DFT results

Calculations on PbSbO$_2$F (P2$_1$/m, #11) with HSE06+BSE yield a refractive index at 589 nm with excitons of 2.378. Calculations on CaBAsO5 (P3121) with HSE06+BSE yield a refractive index at 589 nm with excitons of 1.780.